DFT results

## Si3Ge(110) [diamond structure (100)]/SnO(001) heterointerface
r²SCAN+rVV10 with HSE06 band edges results
barrier height for holes going from Si3Ge to SnO: 0.101 eV
barrier height for electrons going from SnO to Si3Ge: 0.684 eV

## AgAlSe2(101)/Y3GaO6(110) heterointerface
r²SCAN+rVV10 with HSE06 band edges results
barrier height for holes going from AgAlSe2 to Y3GaO6: 2.07 eV
barrier height for electrons going from Y3GaO6 to AgAlSe2: -1.05 eV

## MgGeAs2(100)/cubic ZrO2(111) heterointerface
r²SCAN+rVV10 with HSE06 band edges results
barrier height for holes going from MgGeAs2 to ZrO2: 3.13 eV
barrier height for electrons going from ZrO2 to MgGeAs2: -0.35 eV

## CaTe(100)/TiO2(100) (P4_2/mnm) heterointerface
r²SCAN+rVV10 with HSE06 band edges results
barrier height for holes going from CaTe to TiO2: 2.92 eV
barrier height for electrons going from TiO2 to CaTe: 1.57 eV

## cubic ZrO2(111)/LaBr3(10-10) heterointerface
r²SCAN+rVV10 with HSE06 band edges results
barrier height for holes going from ZrO2 to LaBr3: 0.01 eV
barrier height for electrons going from LaBr3 to ZrO2: 0.60 eV

## MgGeAs2(110)/Sr2Sn(001) heterointerface
r²SCAN+rVV10 with HSE06 band edges results
barrier height for holes going from MgGeAs2 to Sr2Sn: -1.10 eV
barrier height for electrons going from Sr2Sn to MgGeAs2: -0.11 eV

## hexagonal BN(0001)/Ge(100) heterointerface, lattice match 2
r²SCAN+rVV10 with HSE06 band edges results
barrier height for holes going from BN to Ge: -2.33 eV
barrier height for electrons going from Ge to BN: 2.51 eV

## Sr3V2O8(0001)/AlGaAs2(100) [zincblende (110)] heterointerface
r²SCAN+rVV10 with HSE06 band edges results
barrier height for holes going from Sr3V2O8 to AlGaAs2: -2.94 eV
barrier height for electrons going from AlGaAs2 to Sr3V2O8: 0.544 eV

## ZnTe(110)/NbRuSb(110) heterointerface
r²SCAN+rVV10 with HSE06 band edges results
barrier height for holes going from ZnTe to NbRuSb: -0.825 eV
barrier height for electrons going from NbRuSb to ZnTe: 0.215 eV

## Ibam Na3AgO2(110) on Pm-3m BaSnO3(100)
r²SCAN+rVV10 with HSE06 band edges results
barrier height for holes going from Na3AgO2 to BaSnO3: 1.77 eV
barrier height for electrons going from BaSnO3 to Na3AgO2: 1.48 eV

## MgAl2O4(100)/Sr3Ti2O7(001) heterointerface
r²SCAN+rVV10 with HSE06 band edges results
barrier height for holes going from MgAl2O4 to Sr3Ti2O7: -1.66 eV
barrier height for electrons going from Sr3Ti2O7 to MgAl2O4: 2.16 eV

## P-6m2 InSe(0001) on P-3m1 ZrS2(0001)
r²SCAN+rVV10 with HSE06 band edges results
barrier height for holes going from InSe to ZrS2: 1.03 eV
barrier height for electrons going from ZrS2 to InSe: 0.458 eV

## ErNiSb(110)/Sb2S3(100) heterointerface
r²SCAN+rVV10 with HSE06 band edges results
remark: 4f levels left out
barrier height for holes going from ErNiSb to Sb2S3: 0.84 eV
barrier height for electrons going from Sb2S3 to ErNiSb: -0.55 eV

## MgGeAs2(110)/InSe(0001) (P6_3/mmc) heterointerface
r²SCAN+rVV10 with HSE06 band edges results
barrier height for holes going from MgGeAs2 to InSe: 0.384 eV
barrier height for electrons going from InSe to MgGeAs2: 0.776 eV

## FeBO3(10-11)/SnO2(100) heterointerface
r²SCAN+rVV10 with HSE06 band edges results
barrier height for holes going from FeBO3 to SnO2: 0.345 eV
barrier height for electrons going from SnO2 to FeBO3: 1.22 eV

## BP(111)B/YOF(0001) heterointerface
r²SCAN+rVV10 with HSE06 band edges results
barrier height for holes going from BP to YOF: 0.939 eV
barrier height for electrons going from YOF to BP: -3.77 eV

## R3m BaTiO3(11-20) on I4/mmm Ba2SnO4(001)
r²SCAN+rVV10 with HSE06 band edges results
barrier height for holes going from BaTiO3 to Ba2SnO4: -1.10 eV
barrier height for electrons going from Ba2SnO4 to BaTiO3: -1.86 eV

## CuBr(110)/AlInAs2(100) [zincblende (110)] heterointerface
r²SCAN+rVV10 with HSE06 band edges results
remark: not checked against measurements
barrier height for holes going from CuBr to AlInAs2: -0.61 eV
barrier height for electrons going from AlInAs2 to CuBr: 0.18 eV

## BaGeF6(10-10)/cubic C(100) heterointerface
r²SCAN+rVV10 with HSE06 band edges results
barrier height for holes going from BaGeF6 to C: -4.05 eV
barrier height for electrons going from C to BaGeF6: -0.80 eV

## ZnO(11-20)/TiO2(112) (I4_1/amd) heterointerface
r²SCAN+rVV10 with HSE06 band edges results
barrier height for holes going from ZnO to TiO2: 0.354 eV
barrier height for electrons going from TiO2 to ZnO: -0.717 eV
experimental value: the interface of TiO2 with ZnO: valence band offset 0.57 eV (ZnO's edge is the higher, TiO2 is anatase), conduction band offset 0.1 eV (ZnO's edge is the higher, nanostructure, ZnO nanosheets on rutile TiO2 nanowires, XPS and optical gaps)

## K2Te(111)/PbS(100) heterointerface
r²SCAN+rVV10 with HSE06 band edges results
barrier height for holes going from K2Te to PbS: -0.79 eV

## ScNiSb(100)/YCuS2(100) heterointerface
r²SCAN+rVV10 with HSE06 band edges results
barrier height for holes going from ScNiSb to YCuS2: 1.82 eV
barrier height for electrons going from YCuS2 to ScNiSb: -0.467 eV

## InGaAs2(100) [zincblende (110)]/Sc2S3(001) heterointerface
r²SCAN+rVV10 with HSE06 band edges results
barrier height for holes going from InGaAs2 to Sc2S3: 1.22 eV
barrier height for electrons going from Sc2S3 to InGaAs2: -0.15 eV

## NiO(100)/cubic CdSe(100) heterointerface
r²SCAN+rVV10 with HSE06 band edges results
barrier height for holes going from NiO to CdSe: -0.46 eV
barrier height for electrons going from CdSe to NiO: 2.78 eV

## MgCN2(11-20)/InN(10-10) heterointerface
r²SCAN+rVV10 with HSE06 band edges results
barrier height for holes going from MgCN2 to InN: -0.419 eV
barrier height for electrons going from InN to MgCN2: 3.92 eV

## tetragonal GeO2(100)/HgCdTe2(100) [zincblende (110)] heterointerface
r²SCAN+rVV10 with HSE06 band edges results
barrier height for holes going from GeO2 to HgCdTe2: -3.93 eV
barrier height for electrons going from HgCdTe2 to GeO2: -0.614 eV

## hexagonal CdS(10-10)/TbPO4(100) heterointerface
r²SCAN+rVV10 with HSE06 band edges results
remark: 4f levels left out
barrier height for holes going from CdS to TbPO4: 2.44 eV
barrier height for electrons going from TbPO4 to CdS: -3.28 eV

## AlGa3N4(010) [wurtzite (11-20)]/Bi2GeTe4(0001) heterointerface
r²SCAN+rVV10 with HSE06 band edges results
barrier height for holes going from AlGa3N4 to Bi2GeTe4: -0.93 eV

## SrIn2O4(100)/BaZnO2(10-10) heterointerface
r²SCAN+rVV10 with HSE06 band edges results
barrier height for holes going from SrIn2O4 to BaZnO2: -0.89 eV
barrier height for electrons going from BaZnO2 to SrIn2O4: -1.38 eV

## MgAl2O4(100)/Ba2ZrO4(001) heterointerface
r²SCAN+rVV10 with HSE06 band edges results
barrier height for holes going from MgAl2O4 to Ba2ZrO4: -1.54 eV
barrier height for electrons going from Ba2ZrO4 to MgAl2O4: 1.12 eV

## cubic CdS(111)B/AlAs(111)A heterointerface, lattice match 3
HSE06 results
remark: not checked against measurements
barrier height for holes going from CdS to AlAs: -0.83 eV
barrier height for electrons going from AlAs to CdS: -0.71 eV

## Cu2CdGeSe4(001)/tetragonal PbTiO3(100) heterointerface
r²SCAN+rVV10 with HSE06 band edges results
barrier height for holes going from Cu2CdGeSe4 to PbTiO3: 0.83 eV
barrier height for electrons going from PbTiO3 to Cu2CdGeSe4: -1.20 eV